Calculated properties

## Cs3RbAg2Bi2 [Pm]
DFT (PBEsol) results
isotropic shear modulus μ (Hill approximation): 5.54 GPa
VRH Young's modulus: 14.70 GPa
Poisson's ratio ν_H in the Hill approximation: 0.327
longitudinal wave speed c_L in a polycrystal: 1.953 km s⁻¹
transverse elastic wave velocity in the polycrystal: 0.991 km s⁻¹

## tetragonal ZrTiPd₂Si₂ [P4̄m2]
SevenNet-l3i5 (machine-learned potential) results
isotropic shear modulus μ (Hill approximation): 36.05 GPa
VRH Young's modulus: 99.44 GPa
c11: 189.5 GPa
c12: 107.7 GPa
c13: 117.8 GPa
c33: 171.2 GPa

## hexagonal Cr₃GaC₂ [P6₃/mmc]
PET-OMat-S (machine-learned potential) results
isotropic shear modulus μ (Hill approximation): 115.8 GPa
VRH Young's modulus: 286.1 GPa
c11: 316.5 GPa
c12: 94.60 GPa
c13: 117.8 GPa
c33: 326.8 GPa

## HgSnN2 [I-42d]
DFT (PBEsol) results
isotropic shear modulus μ (Hill approximation): 40.73 GPa
VRH Young's modulus: 110.3 GPa
c11: 157.0 GPa
c12: 112.1 GPa
c13: 109.7 GPa
c33: 153.9 GPa

## rhombohedral ordered Pd₃Te₀.₅Se₁.₅ [R3]
PET-OMat-S (machine-learned potential) results
isotropic shear modulus μ (Hill approximation): 26.48 GPa
VRH Young's modulus: 72.02 GPa
Γ-point frequency of the computational cell's topmost phonon branch: 198.9 cm-1
enthalpy of mixing ΔH_mix from the R32 end members Pd₃Te₂ and Pd₃Se₂: 1.830 meV per atom
Poisson's ratio ν_H in the Hill approximation: 0.360
longitudinal wave speed c_L in a polycrystal: 3.812 km s⁻¹

## tetragonal ordered In₀.₆Ga₀.₄P [I4̄m2]
MACE-MPA-0 (machine-learned potential) results
isotropic shear modulus μ (Hill approximation): 34.42 GPa
VRH Young's modulus: 89.19 GPa
c11: 122.6 GPa
c12: 35.60 GPa
c13: 57.53 GPa
c33: 108.7 GPa

## triclinic C₆H₁₄N₂Te₁₀ [P1̄]
r²SCAN+D3(BJ) results
isotropic shear modulus μ (Hill approximation): 7.34 GPa
VRH Young's modulus: 18.46 GPa
Poisson's ratio ν_H in the Hill approximation: 0.257

## cubic RhSn₂ [Fm3̄m]
PET-OMat-S (machine-learned potential) results
isotropic shear modulus μ (Hill approximation): 17.06 GPa
VRH Young's modulus: 48.42 GPa
c11: 124.3 GPa
c12: 87.22 GPa
c44: 16.15 GPa
Poisson's ratio ν_H in the Hill approximation: 0.419

## tetragonal FeCo₅Zn₂ [I4/mmm]
MACE-MPA-0 (machine-learned potential) results
isotropic shear modulus μ (Hill approximation): 68.32 GPa
VRH Young's modulus: 181.4 GPa
c11: 315.3 GPa
c12: 60.31 GPa
c13: 159.3 GPa
c33: 194.2 GPa

## tetragonal ordered MgS₀.₄Te₀.₆ [I4̄m2]
DFT (PBEsol) results
isotropic shear modulus μ (Hill approximation): 12.36 GPa
VRH Young's modulus: 33.79 GPa
c11: 67.21 GPa
c12: 31.71 GPa
c13: 38.36 GPa

## cubic ZrAgGa [F4̄3m]
PET-OMat-S (machine-learned potential) results
isotropic shear modulus μ (Hill approximation): 35.81 GPa
VRH Young's modulus: 95.86 GPa
c11: 130.5 GPa
c12: 83.08 GPa
c44: 47.18 GPa
Poisson's ratio ν_H in the Hill approximation: 0.339

## rhombohedral CaCdPH [R3̄m], cell parameters taken from CaZnPH
MACE-MPA-0+D3(BJ) (machine-learned potential) results
isotropic shear modulus μ (Hill approximation): 43.34 GPa
VRH Young's modulus: 110.9 GPa
c11: 163.9 GPa
c12: 78.72 GPa
c13: 57.20 GPa
c33: 88.53 GPa

## Hg2SeTe [R3m]
PET-OMat-S (machine-learned potential) results
isotropic shear modulus μ (Hill approximation): 14.28 GPa
VRH Young's modulus: 37.89 GPa
c11: 59.78 GPa
c12: 25.88 GPa
c13: 23.30 GPa
c33: 63.98 GPa

## monoclinic Be₂Cu₄SnGeS₈ [C2]
PET-MAD-S 1.6 (machine-learned potential) results
isotropic shear modulus μ (Hill approximation): 36.18 GPa
VRH Young's modulus: 94.05 GPa
Γ-point frequency of the computational cell's topmost phonon branch: 537.2 cm-1
enthalpy of mixing ΔH_mix from the I4̄ end members BeCu₂GeS₄ and BeCu₂SnS₄: 4.644 meV per atom
Poisson's ratio ν_H in the Hill approximation: 0.300
longitudinal wave speed c_L in a polycrystal: 5.484 km s⁻¹

## cubic Ti₆NiPt [Pm3̄]
PET-OMat-S (machine-learned potential) results
isotropic shear modulus μ (Hill approximation): 51.89 GPa
VRH Young's modulus: 138.6 GPa
c11: 215.5 GPa
c12: 102.3 GPa
c44: 48.97 GPa
Poisson's ratio ν_H in the Hill approximation: 0.335

## tetragonal ZrVRu₂ [P4/mmm]
MACE-MPA-0 (machine-learned potential) results
isotropic shear modulus μ (Hill approximation): 71.82 GPa
VRH Young's modulus: 192.2 GPa
c11: 292.7 GPa
c12: 164.4 GPa
c13: 152.2 GPa
c33: 262.3 GPa

## monoclinic LaAuAl [C2/m]
MACE-MPA-0 (machine-learned potential) results
isotropic shear modulus μ (Hill approximation): 16.32 GPa
VRH Young's modulus: 43.40 GPa
Poisson's ratio ν_H in the Hill approximation: 0.330
longitudinal wave speed c_L in a polycrystal: 2.841 km s⁻¹
transverse elastic wave velocity in the polycrystal: 1.431 km s⁻¹
Debye temperature from elastic wave velocities: 162.9 K

## cubic Ta₇Fe [Im3̄m]
PET-OMat-S (machine-learned potential) results
isotropic shear modulus μ (Hill approximation): 38.00 GPa
VRH Young's modulus: 106.7 GPa
c11: 251.6 GPa
c12: 152.9 GPa
c44: 31.89 GPa
Poisson's ratio ν_H in the Hill approximation: 0.404

## triclinic Au₂CdZn₃AlGaS₈ [P1]
MACE-MPA-0 (machine-learned potential) results
isotropic shear modulus μ (Hill approximation): 21.24 GPa
VRH Young's modulus: 55.40 GPa
Poisson's ratio ν_H in the Hill approximation: 0.304
longitudinal wave speed c_L in a polycrystal: 3.883 km s⁻¹
transverse elastic wave velocity in the polycrystal: 2.060 km s⁻¹
Debye temperature from elastic wave velocities: 245.0 K

## orthorhombic Pb₂CdS₃ [Immm]
DFT (LDA) results
isotropic shear modulus μ (Hill approximation): 31.41 GPa
VRH Young's modulus: 82.07 GPa
Poisson's ratio ν_H in the Hill approximation: 0.307
longitudinal wave speed c_L in a polycrystal: 3.867 km s⁻¹
transverse elastic wave velocity in the polycrystal: 2.042 km s⁻¹

## monoclinic BaPdGa [P2₁/c]
SevenNet-0 (machine-learned potential) results
isotropic shear modulus μ (Hill approximation): 10.19 GPa
VRH Young's modulus: 27.14 GPa
Poisson's ratio ν_H in the Hill approximation: 0.332
longitudinal wave speed c_L in a polycrystal: 2.549 km s⁻¹
transverse elastic wave velocity in the polycrystal: 1.278 km s⁻¹
Debye temperature from elastic wave velocities: 140.8 K

## orthorhombic Ni₂MnFe [Pmm2]
MEAM (force field) results
isotropic shear modulus μ (Hill approximation): 66.19 GPa
VRH Young's modulus: 175.7 GPa
Γ-point frequency of the computational cell's topmost phonon branch: 281.5 cm-1
total-energy difference E − E(ordered Pmmm): -4.385 meV per atom
Poisson's ratio ν_H in the Hill approximation: 0.327
longitudinal wave speed c_L in a polycrystal: 5.612 km s⁻¹

## TaSe4 [P4/mcc]
DFT (PBEsol) results
isotropic shear modulus μ (Hill approximation): 35.99 GPa
VRH Young's modulus: 89.11 GPa
c11: 121.4 GPa
c12: 30.88 GPa
c13: 16.71 GPa
c33: 138.9 GPa

## RhAsTe [P213]
DFT (r2SCAN) results
isotropic shear modulus μ (Hill approximation): 84.33 GPa
VRH Young's modulus: 207.8 GPa
c11: 275.8 GPa
c12: 55.68 GPa
c44: 70.50 GPa